compound	space group	functional	result
trigonal InPO<sub>4</sub>	P3<sub>1</sub>21, No. 152	PBEsol	unit cell volume 252.8 Å³; number of formula units Z 3; volume per atom 14.04 Å³
Ta4C2N	R-3m	MACE-MPA-0 (machine-learned potential)	cell volume V (hexagonal axes) 256.1 Å³; number of atoms in the cell 21
trigonal InB<sub>5</sub>N<sub>3</sub>P<sub>3</sub>	P3m1, No. 156	GFN1-xTB (tight binding)	unit cell volume 132.5 Å³; number of atoms in the cell 12
cubic magnesium lead fluoride (MgPbF<sub>6</sub>)	Fm-3m, No. 225	r2SCAN+rVV10+SOC	unit cell volume (32 atoms) 521.9 Å³; volume per atom 16.31 Å³
tetragonal Sn<sub>3</sub>AsP<sub>2</sub>	I4/mmm, No. 139	r2SCAN	volume of the conventional unit cell (Z = 2) 266.4 Å³
La3Pt2	R-3	r2SCAN	cell volume V (hexagonal axes, Z = 9) 1257 Å³
cubic Xe	Im-3m, No. 229	rVV10	volume of the conventional unit cell 110.4 Å³; number of atoms in the cell 2
cubic LiBrF<sub>6</sub>	Fm-3m, No. 225	r2SCAN	unit cell volume (Z = 4) 474.6 Å³
AuAlSe2	I-42d	MACE-MPA-0 (machine-learned potential)	volume of the unit cell 398.7 Å³; number of atoms in the cell 16
KTe	Pbam	r2SCAN	volume of the unit cell (8 atoms) 288.6 Å³
orthorhombic zirconium boride (ZrB)	Pbam, No. 55	PBE	volume of the conventional unit cell (16 atoms) 218.6 Å³
trigonal copper titanium nitride (Cu<sub>2</sub>TiN<sub>2</sub>)	P-3m1, No. 164	HSE06	cell volume (5 atoms) 50.88 Å³